Simulation summary

CuKN$_{2}$Te (No. 115) | PET-OMat-S (machine-learned potential) | cell volume (5 atoms) 99.38 Å³
N$_{5}$Nb$_{3}$Ta (No. 8) | PET-MAD-S 1.6 (machine-learned potential) | cell volume (18 atoms) 202.2 Å³ | volume per atom 11.23 Å³
L12 FePd$_{3}$ | B3LYP | cell volume (4 atoms) 60.88 Å³ | volume per atom 15.22 Å³
MnNa$_{2}$Se$_{4}$Sn (No. 82) | r2SCAN+rVV10 | cell volume (Z = 2) 449.3 Å³